Compound, Symmetry, System, Theory, Result
Sr2PdAuIn4, #38, "(001) facet, Sr termination above 2 In and Pd and, on the other side, Sr termination above 2 In and Au", DFT (r2SCAN), mean specific surface energy 0.63 J m⁻²; mean direction-averaged surface stress (tensile positive) 0.4 N/m
Zr2TiPd4As4, #6, "(001) facet, Zr termination above As and Pd and, on the other side, As termination above Pd, Pd, As and Ti", DFT (r2SCAN), mean specific surface energy 1.46 J m⁻²; mean direction-averaged surface stress (tensile positive) 1.2 N/m
beta-MgPd3, -, "(100) facet, MgPd termination above 2 Pd and, on the other side, 2 Pd termination above MgPd", DFT (r2SCAN), mean specific surface energy 1.57 J m⁻²; mean direction-averaged surface stress (tensile positive) 2.0 N/m
V3Te, Pm-3n, "(111) surface, ending in 3 V over Te and, on the other side, ending in Te over 3 V", DFT (r2SCAN), mean specific surface energy 2.05 J m⁻²; mean direction-averaged surface stress (tensile positive) 2.3 N/m
GaCrSnO6, #102, "(101) facet, O termination above Cr and, on the other side, O termination above GaO", DFT (r2SCAN), mean specific surface energy 1.05 J m⁻²; mean direction-averaged surface stress (tensile positive) -1.7 N/m
Sc2FeRh5B2, #127, "(100) facet, Sc termination above Rh and, on the other side, B termination above Rh", DFT (r2SCAN), mean specific surface energy 2.38 J m⁻²; mean direction-averaged surface stress (tensile positive) 1.8 N/m
CsSrF3, Pm-3m, "(210) surface, ending in SrF2 over CsF and, on the other side, ending in CsF over SrF2", DFT (r2SCAN), mean specific surface energy 0.50 J m⁻²; energy of filled surface states above the top of the valence band 0.90 eV; mean direction-averaged surface stress (tensile positive) 0.4 N/m
Cu3Sn, #139, "(001) facet, 2 Cu termination above CuSn and, on the other side, CuSn termination above 2 Cu", DFT (r2SCAN), mean specific surface energy 1.18 J m⁻²; mean direction-averaged surface stress (tensile positive) 0.6 N/m